PBEsol run on Na2In3Br5 in C2/m finished: unit cell volume (20 atoms) = 617.7 Å³
r²SCAN+rVV10 run on TiNb2Se4S2 in R3m finished: unit cell volume (hexagonal axes) = 580.8 Å³, number of atoms in the cell = 27
PBEsol run on cubic LuAg2In in Fm-3m finished: unit cell volume = 313.2 Å³, number of atoms in the cell = 16
WC run on NiAl5 in P-3m1 finished: unit cell volume = 89.46 Å³, number of atoms in the cell = 6
MS2 run on V2AlC MAX phase in P63/mmc finished: unit cell volume (Z = 2) = 94.16 Å³, volume per atom = 11.77 Å³
r²SCAN+D4 run on tetragonal PtSe in P42/mmc finished: unit cell volume = 85.68 Å³, number of formula units Z = 2
SevenNet-0 (machine-learned potential) run on Mn2MoN in P-6m2 finished: unit cell volume = 45.11 Å³, number of atoms in the cell = 4, volume per atom = 11.28 Å³
r²SCAN run on rhombohedral PbZn4Se2Te3 in R3m finished: unit cell volume (hexagonal axes, 30 atoms) = 878.7 Å³, volume per atom = 29.29 Å³
r²SCAN run on rhombohedral UHfZr2C4 in R3m finished: unit cell volume (hexagonal axes, Z = 3) = 325.4 Å³, volume per atom = 13.56 Å³
SG4 run on hexagonal CdTe (cadmium(II) telluride) in P63/mmc finished: unit cell volume = 108.7 Å³, number of formula units Z = 2
r²SCAN run on Ba2AuN in Cmcm finished: unit cell volume (16 atoms) = 438.7 Å³
PBEsol run on Y2SnTiO6 in R32 finished: unit cell volume (hexagonal axes, 30 atoms) = 431.0 Å³
rev-vdW-DF2 run on trigonal Hf2PtS4Te2 in P3m1 finished: unit cell volume = 211.4 Å³, number of formula units Z = 1
r²SCAN run on orthorhombic BiCuS2 in Pnma finished: unit cell volume (Z = 4) = 352.0 Å³, volume per atom = 22.00 Å³
PBEsol run on monoclinic Sr4As2ClBr in P2/m finished: unit cell volume = 249.3 Å³, number of atoms in the cell = 8
PBE+U run on tetragonal EuOs4B4 in P42/n finished: unit cell volume = 233.6 Å³, number of formula units Z = 2
PBE run on tetragonal TbFeB2C2 in I4/mmm finished: unit cell volume = 461.8 Å³, number of atoms in the cell = 48, volume per atom = 9.620 Å³
r²SCAN run on Hf2Ti3Ni9In5 in C2 finished: unit cell volume = 570.4 Å³, number of formula units Z = 2, volume per atom = 15.01 Å³
HSE06 run on tetragonal La4CoBi2 in I4/mmm finished: unit cell volume = 446.5 Å³, number of atoms in the cell = 14
r²SCAN run on monoclinic Ca4Co2NiC5 in C2/m finished: unit cell volume = 370.8 Å³, number of atoms in the cell = 24
SevenNet-0 (machine-learned potential) run on trigonal HgAlSeI in P3m1 (remark: doubtful: it relaxed to a cell whose proportions differ from the given one's by over 8%) finished: unit cell volume (4 atoms) = 161.1 Å³
r²SCAN0 run on Al in Fm-3m finished: unit cell volume = 63.24 Å³, number of atoms in the cell = 4, volume per atom = 15.81 Å³
PBEsol run on Sn3Se2Te in I4/mmm finished: unit cell volume = 335.9 Å³, number of formula units Z = 2
PBEsol run on rutile CrO2 in P42/mnm (remark: not the ground state) finished: unit cell volume (6 atoms) = 55.82 Å³
PET-OMat-S+D3(BJ) (machine-learned potential) run on triclinic C12H12Cl4N2Ni in P-1 finished: unit cell volume (31 atoms) = 347.0 Å³
AM05 run on 1T-chromium ditelluride finished: unit cell volume = 73.35 Å³, number of atoms in the cell = 3
PBEsol run on monoclinic BaSr3Mg2Sb3As in Cm finished: unit cell volume = 659.8 Å³, number of atoms in the cell = 20, volume per atom = 32.99 Å³
PBEsol run on tetragonal Bi2O2Te (bismuth oxytelluride) in I4/mmm finished: unit cell volume = 198.7 Å³, number of atoms in the cell = 10, volume per atom = 19.87 Å³
PBEsol run on orthorhombic Sc2YAlN4 in Cmm2 (remark: doubtful: it relaxed to a cell whose proportions differ from the given one's by over 8%) finished: unit cell volume = 552.1 Å³, number of atoms in the cell = 48
r²SCAN run on cubic In4Sb3N in P-43m finished: unit cell volume = 233.9 Å³, number of atoms in the cell = 8, volume per atom = 29.23 Å³
PBE run on Ca2ScVO6 in I4/m finished: unit cell volume (20 atoms) = 234.1 Å³
HSE06+D3(BJ) run on rhombohedral Hf2SnSe6 in R-3 finished: unit cell volume (hexagonal axes, 27 atoms) = 656.4 Å³, volume per atom = 24.31 Å³